DFT results

We ran r²SCAN on PtAlTaO6 in P42nm and found that its static dielectric constant ε0 is 16.
When Cu2CdSiSe4 in Pmn21 is calculated with r²SCAN, the static dielectric constant ε0 is 11.
When Cu3PSe2S2 in Pmn21 is calculated with r²SCAN, the static dielectric constant ε0 is 12.
When ordered Ga0.2Al0.8As in R3m is calculated with GGA-PBEsol (remark: doubtful), the static dielectric constant ε0 is 12.